Simulation summary

When C13H14O4 [P-1] is calculated with r2SCAN+rVV10, the stiffness coefficient c24 is 1.3 GPa, the stiffness coefficient c25 is 3.2 GPa, the stiffness coefficient c26 is -2.9 GPa, the stiffness coefficient c34 is 0.1 GPa, the stiffness coefficient c35 is 1.0 GPa and the stiffness coefficient c36 is -0.3 GPa.

We ran HSE06 on CsBaMoF6 [Imma] and found that its calculated smallest direct band-gap energy E_g,dir is 3.66 eV.